Calculated properties

When electrons in Ag2SiTe3 (space group Cc) is calculated with HSE06 with spin–orbit coupling, the Seebeck coefficient at 300 K and a carrier concentration of 1e+18 cm⁻³ is -239 μV K⁻¹, the Seebeck coefficient at 300 K and a carrier concentration of 1e+19 cm⁻³ is -92 μV K⁻¹, the Seebeck coefficient at 300 K and a carrier concentration of 1e+20 cm⁻³ is -77 μV K⁻¹ and the Seebeck coefficient at 300 K and a carrier concentration of 1e+21 cm⁻³ is -39 μV K⁻¹.
We ran r2SCAN on Y<sub>2</sub>FeCoAl<sub>4</sub> (space group Amm2) and found that its N_4d(E<sub>F</sub>) of Y in states/(eV·Y atom) is 0.76, its N_3d(E<sub>F</sub>) of Fe in states/(eV·Fe atom) is 0.90, its N_3d(E<sub>F</sub>) of Co in states/(eV·Co atom) is 1.08 and its N_3p(E<sub>F</sub>) of Al in states/(eV·Al atom) is 0.38.